Calculated properties

| Compound | Space group | System | Method | Weighted surface energy of the Wulff shape [J/m²] | Fraction of the Wulff shape covered by the predominant {hkl} family [%] | Flatness of the equilibrium crystal shape | Degree of elongation of the equilibrium particle shape | Equilibrium crystal shape (ECS) sphericity Ψ | Formation energy ΔEf for a 5 nm crystallite [eV per atom] |
|---|---|---|---|---|---|---|---|---|---|
| NiGeO3 | R-3 | - | r2SCAN+U | 1.38 | 29 | 1.44 | 1 | 0.93 | -1.554 |
| LiMg2InF8 | P2/c | - | DFT (r2SCAN) | 0.61 | 36 | 1.31 | 1.38 | 0.88 | -3.313 |
| trigonal Zr5In2C3H2 | P3m1, no. 156 | - | DFT (r2SCAN) | 1.18 | 51 | 2.02 | 1 | 0.78 | -0.657 |
| tetragonal ordered Mg0.25Hg0.5Zn0.25S | I-42m, no. 121 | face: (0 0 1) | r2SCAN+rVV10 | 0.50 | 47 | 1.34 | 1 | 0.90 | -0.644 |
| TaWTe4 | Pmn21 | - | r2SCAN+rVV10 | 0.43 | 57 | 2.78 | 1.11 | 0.76 | -0.153 |
| hexagonal RbSc3S4 | P63/mmc, no. 194 | - | DFT (r2SCAN) | 0.65 | 38 | 1.45 | 1 | 0.90 | -1.934 |